[PBEsol] In₂Rb₂Se₃S in Pm, monoclinic: unit cell volume = 219.2 Å³, number of formula units Z = 1, volume per atom = 27.40 Å³
[optB88-vdW] ThOSe in P4/nmm, tetragonal: unit cell volume = 116.1 Å³, number of atoms in the cell = 6
[r2SCAN] Ti3AuH3 in Pm-3n: unit cell volume (Z = 2) = 146.3 Å³
[SevenNet-0 (machine-learned potential)] Zn₈Pd₆MnTi in I4/mmm, tetragonal: unit cell volume (Z = 2) = 463.4 Å³
[PET-OMat-S (machine-learned potential)] Mo₄NbAl₃ in P4/mmm, tetragonal: unit cell volume = 127.3 Å³, number of formula units Z = 1
[r2SCAN] AlPtMg₂ in P6₃/mmc, hexagonal: unit cell volume = 141.1 Å³, number of atoms in the cell = 8
[r2SCAN] NaGaO2 in I-42d: unit cell volume = 205.3 Å³, number of formula units Z = 4
[r²SCAN+rVV10] In₃ScS₆ in R3̄, rhombohedral: unit cell volume (hexagonal axes, 60 atoms) = 1306 Å³
[r2SCAN] Zn₃CdCoY in R3m, rhombohedral: unit cell volume (hexagonal axes, 18 atoms) = 292.0 Å³
[r2SCAN] Rh₄Y₄Si₇ in Cm, monoclinic: unit cell volume (30 atoms) = 540.6 Å³
[r2SCAN] NbHfSr₂O₆ in Pmmm, orthorhombic: unit cell volume (Z = 1) = 135.1 Å³
[r2SCAN] Ga₄ZnNi₃Y₂ in P4̄m2, tetragonal: unit cell volume (Z = 1) = 164.4 Å³
[SOGGA] SrLiP in P4/nmm, tetragonal: unit cell volume (6 atoms) = 125.8 Å³
[PBE] Pt₂Fe₃Y in P6/mmm, hexagonal: unit cell volume = 98.10 Å³, number of formula units Z = 1
[r2SCAN] CuZnHgBSe4 in I-4: unit cell volume (16 atoms) = 335.5 Å³
[PET-MAD-S 1.6 (machine-learned potential)] Sn₂Au₂Ag₂SrBaSe₈ in P2, monoclinic: unit cell volume = 450.2 Å³, number of formula units Z = 1